DFT results

GaIn3Se3Te (space group P3m1)
functional: PBE+D3(BJ)
cell volume: 235.2 Å³
number of formula units Z: 1

Nd2B6O10(OH)4·H2O (space group C2/c)
functional: r2SCAN+rVV10
conventional cell volume (Z = 4): 1082 Å³

cadmium thiogallate (CdGa2S4)
functional: r2SCAN+D4
unit cell volume: 314.0 Å³
number of atoms in the cell: 14

B2AsSb (space group P-4m2)
functional: PET-OMAD-S (machine-learned potential)
cell volume: 62.57 Å³
number of atoms in the cell: 4

neptunium(III) chloride (space group P6_3/m)
functional: DFT-PBEsol
unit cell volume: 192.6 Å³
number of formula units Z: 2
volume per atom: 24.08 Å³

MoWNb2 (space group P4/mmm)
functional: DFT (r2SCAN)
volume of the unit cell: 66.96 Å³
number of formula units Z: 1

Sn3Zr5Si (space group P6_3/mcm)
functional: DFT (r2SCAN)
volume of the conventional unit cell: 383.0 Å³
number of atoms in the cell: 18

SmV2O6(IO3) (space group Pbcm)
functional: DFT (r2SCAN)
volume of the conventional unit cell: 718.1 Å³
number of atoms in the cell: 52
volume per atom: 13.81 Å³

Ge2As2S5 (space group P-3m1)
functional: DFT (LDA)
unit cell volume (Z = 1): 169.7 Å³

LaSiGeNbO8 (space group I-4m2)
functional: DFT (r2SCAN)
conventional cell volume: 297.0 Å³
number of formula units Z: 2

NiZn2Si (space group I4/mmm)
functional: MACE-MPA-0 (machine-learned potential)
conventional cell volume: 104.0 Å³
number of atoms in the cell: 8
volume per atom: 12.99 Å³

Ca4CsP3 (space group P4/mmm)
functional: HSEsol
conventional cell volume (Z = 1): 266.8 Å³

zircon-type ScVO4 (space group I41/amd)
functional: DFT-PBEsol
volume of the unit cell (24 atoms): 278.4 Å³
volume per atom: 11.60 Å³

V10Ge6N (space group P-31m)
functional: DFT (r2SCAN)
unit cell volume (Z = 1): 226.3 Å³

AgCuHgSnSe4 (space group I-4)
functional: DFT-PBEsol
cell volume (Z = 2): 410.6 Å³
volume per atom: 25.66 Å³

TaRb3O4 (space group Pnma)
functional: hybrid DFT (HSE06)
volume of the conventional unit cell (32 atoms): 718.1 Å³
volume per atom: 22.44 Å³

Zr15WSi16 (space group Cm)
functional: DFT (r2SCAN)
volume of the conventional unit cell (Z = 2): 1112 Å³
volume per atom: 17.37 Å³

AlGaMgO4 (space group Imma)
functional: DFT-PBEsol
cell volume (28 atoms): 279.5 Å³
volume per atom: 9.983 Å³

CdMg2S2Te (space group Cmc2_1)
functional: PET-OMat-S (machine-learned potential)
unit cell volume (24 atoms): 650.9 Å³

AlGa5As6 (space group P3m1)
functional: PET-OMAD-S (machine-learned potential)
conventional cell volume: 273.0 Å³
number of atoms in the cell: 12

SiGe (space group C2)
functional: hybrid DFT (HSE06)
unit cell volume: 426.7 Å³
number of formula units Z: 10

Bi2PdHfO6 (space group Pmna)
functional: r2SCAN+rVV10
cell volume V (20 atoms): 269.8 Å³

Hg2Mg2STe3 (space group R3m)
functional: DFT (r2SCAN)
cell volume (hexagonal axes, 24 atoms): 767.9 Å³

FeZnOCl3 (space group Pmmn)
functional: r2SCAN+U+rVV10
conventional cell volume: 238.0 Å³
number of formula units Z: 2

Pt2Cu5 (space group C2/c)
functional: DFT-PBEsol
conventional cell volume: 350.5 Å³
number of atoms in the cell: 28

BPS2O2 (space group C2)
functional: DFT (LDA)
cell volume V: 172.2 Å³
number of atoms in the cell: 12

NbSr2O4 (space group I4/mmm)
functional: DFT-PBEsol
unit cell volume: 200.6 Å³
number of atoms in the cell: 14

simple cubic elemental bismuth
functional: DFT-PBE
unit cell volume: 35.14 Å³
number of atoms in the cell: 1

Al5InAs3P3 (space group P3m1)
functional: MS1
unit cell volume (12 atoms): 272.5 Å³

Cs5H4F (space group C2/m)
functional: hybrid DFT (HSE06)
unit cell volume (Z = 2): 631.0 Å³
volume per atom: 31.55 Å³

Cs2KAsF6 (space group Fm-3m)
functional: DFT-PBEsol
unit cell volume (Z = 4): 778.3 Å³

Al2GaScN4 (space group Pm)
functional: DFT-PBE
volume of the unit cell (8 atoms): 95.06 Å³